Calculated properties

Within r2SCAN, the (1 1 0) surface of intermetallic Ir$_{4}$Co (#87) (film thickness 12.6 Å) is found to have a density of states within about 0.2 eV of the Fermi level of 1.027 states/eV per atom, a spin polarisation near the Fermi level of -25.86 % and a largest spin moment on one atom of 1.896 μB.

intermetallic ScPdAg (#107) was studied in PBEsol, where its density of states within about 0.2 eV of the Fermi level equals 0.599 states/eV per atom, its mean Fermi velocity equals 4.275 10⁵ m/s, its shear modulus (Hill average) equals 37.16 GPa, its Young's modulus (Hill average) equals 101.1 GPa, its elastic constant C11 equals 140.4 GPa and its elastic constant C12 equals 123.1 GPa.

TiCr3Al2 (P4/mmm) was studied in MS1, where its density of states within about 0.2 eV of the Fermi level equals 0.570 states/eV per atom, its spin polarisation near the Fermi level equals -62.53 % and its largest spin moment on one atom equals 2.842 μB.

Within PBEsol, intermetallic InBi (#129) (remark: doubtful: it relaxed to a cell whose proportions differ from the given one's by over 8%) is found to have a density of states within about 0.2 eV of the Fermi level of 0.286 states/eV per atom and a mean Fermi velocity of 6.658 10⁵ m/s.

Within r2SCAN, intermetallic Mo$_{2}$Ru$_{3}$Ni (#156) (sheared by +0.75% between the [11$\bar{2}$0] and [1$\bar{1}$00] axes) is found to have a density of states within about 0.2 eV of the Fermi level of 1.018 states/eV per atom, an energy relative to the unstrained cell of 0.196 meV/atom and a shear stress of 0.629 GPa.

magnesium zirconium carbide (MgZr$_{2}$C) (#166) was studied in r2SCAN, where its density of states within about 0.2 eV of the Fermi level equals 0.415 states/eV per atom, its mean Fermi velocity equals 3.742 10⁵ m/s, its Drude plasma energy (mean over directions) equals 3.114 eV, its Drude plasma energy (along c) equals 2.408 eV, its resistivity times mean free path, ρλ (mean over directions) equals 25.00 10⁻¹⁶ Ω m² and its resistivity times mean free path, ρλ (in the basal plane) equals 20.83 10⁻¹⁶ Ω m².

Within PBEsol, intermetallic Ir$_{3}$In$_{2}$Al (#123) is found to have a density of states within about 0.2 eV of the Fermi level of 0.326 states/eV per atom, a shear modulus (Hill average) of 85.52 GPa, a Young's modulus (Hill average) of 226.3 GPa, an elastic constant C11 of 350.4 GPa, an elastic constant C12 of 112.0 GPa and an elastic constant C13 of 179.4 GPa.

Within r2SCAN, potassium silver sulfide (KAg$_{3}$S$_{2}$) (#166) is found to have a density of states within about 0.2 eV of the Fermi level of 0.060 states/eV per atom.

Within BLYP, D019 Ni$_{3}$Sn is found to have a density of states within about 0.2 eV of the Fermi level of 0.588 states/eV per atom.

intermetallic HfMo$_{5}$ (#65) was studied in PBEsol, where its density of states within about 0.2 eV of the Fermi level equals 0.464 states/eV per atom, its shear modulus (Hill average) equals 105.5 GPa, its Young's modulus (Hill average) equals 276.4 GPa, its Poisson's ratio (Hill average) equals 0.310, its longitudinal speed of sound in a polycrystal equals 5.798 km/s and its transverse speed of sound in a polycrystal equals 3.043 km/s.

Within HSE06, Sc$_{4}$SiGeS$_{2}$ (#119) (using the Y$_{4}$SiGeS$_{2}$ cell parameters) is found to have a density of states within about 0.2 eV of the Fermi level of 0.061 states/eV per atom.

intermetallic InAlSn$_{2}$ (#123) was studied in optB88-vdW, where its density of states within about 0.2 eV of the Fermi level equals 0.461 states/eV per atom and its mean Fermi velocity equals 10.81 10⁵ m/s.

Within LDA, intermetallic CoRu$_{3}$ (#12) is found to have a density of states within about 0.2 eV of the Fermi level of 1.160 states/eV per atom and a mean Fermi velocity of 4.371 10⁵ m/s.

intermetallic YSc$_{2}$Rh$_{3}$ (#123) was studied in PBEsol (remark: doubtful), where its density of states within about 0.2 eV of the Fermi level equals 0.353 states/eV per atom.

Within r2SCAN, a (010) film of TaWMo2 (about 9 Å thick (on the ordered crystal's own axes), with Ru for the outermost Mo) is found to have a density of states within about 0.2 eV of the Fermi level of 0.880 states/eV per atom.

Within AM05, intermetallic VHg (#11) is found to have a density of states within about 0.2 eV of the Fermi level of 1.049 states/eV per atom and a mean Fermi velocity of 2.697 10⁵ m/s.

Within r2SCAN, the (1 1 1) surface of L12 CoPt$_{3}$ (film thickness 8.8 Å) (remark: doubtful) is found to have a density of states within about 0.2 eV of the Fermi level of 0.942 states/eV per atom and a spin polarisation near the Fermi level of -22.74 %.

Within r2SCAN, intermetallic Y$_{3}$Pd$_{2}$In$_{3}$ (#189) ((0001) plane strained biaxially by -0.8%) is found to have a density of states within about 0.2 eV of the Fermi level of 0.570 states/eV per atom, an energy relative to the unstrained cell of 1.342 meV/atom and a mean in-plane stress, positive in tension of -1.004 GPa.

Within mBEEF, intermetallic Au$_{3}$Cd$_{2}$ (#139) (using the Au$_{3}$Ag$_{2}$ cell parameters) is found to have a density of states within about 0.2 eV of the Fermi level of 0.278 states/eV per atom.

The (1 0 1) surface of intermetallic YCu$_{4}$Al$_{2}$ (#139) (film thickness 4.0 Å) was studied in LDA, where its density of states within about 0.2 eV of the Fermi level equals 0.626 states/eV per atom.

Within vdW-DF3-opt1, Rb$_{2}$WClI$_{2}$Br$_{3}$ (#42) (under uniaxial strain of -0.5% in the [100] direction) is found to have a density of states within about 0.2 eV of the Fermi level of 1.198 states/eV per atom.

nickel selenide (NiSe$_{2}$) (#12) was studied in LDA, where its density of states within about 0.2 eV of the Fermi level equals 0.546 states/eV per atom.

Within OFR2, Cs2BaPtO4 (cesium barium platinum oxide) (I-4m2, no. 119) is found to have a density of states within about 0.2 eV of the Fermi level of 1.331 states/eV per atom.

manganese cobalt silicide (Mn$_{2}$CoSi) (#216) (using the Mn$_{2}$CoZn cell parameters) was studied in SOGGA (remark: doubtful), where its density of states within about 0.2 eV of the Fermi level equals 0.799 states/eV per atom, its mean Fermi velocity equals 1.304 10⁵ m/s, its spin polarisation near the Fermi level equals 97.45 % and its largest spin moment on one atom equals 2.772 μB.